Computed values

DFT (r2SCAN) predicts that strontium yttrium gold germanide (SrYAu2Ge2) [P-3m1] has an absorptive part of the interband relative permittivity at 3 eV of 6.1 and an absorptive part of the interband relative permittivity at 5 eV of 7.9.